Q: What does r2SCAN+SOC give for La2Mo2O9 in P1?
A: The r2SCAN gap with SOC is 3.10 eV.

Task: estimate the r2SCAN+SOC result for C20H13ClO3 in P-1.
Answer: r2SCAN gap with SOC 3.20 eV

Q: What does r2SCAN+SOC give for RbBrCl in I4/mmm?
A: The r2SCAN gap with SOC is 2.56 eV.

Task: estimate the r2SCAN+SOC result for K2NaYCl6 in P2_1/c.
Answer: r2SCAN gap with SOC 5.91 eV